Formula  Space group  Method  Remark  Result
Rb2UBr5F  No. 8  r2SCAN+U  -  magnetisation 0.072 T
Pm(CN2)Cl  No. 11  r2SCAN shifted to the HSE06 gap  4f levels left out  onset of direct absorption at 1 per μm 4.91 eV; calculated onset above band gap 0.37 eV; onset of direct absorption at 10 per μm 4.98 eV; direct absorption at 589 nm 0.00 per μm; efficiency of an ideal solar cell 0.5 μm thick by direct absorption 0.0 %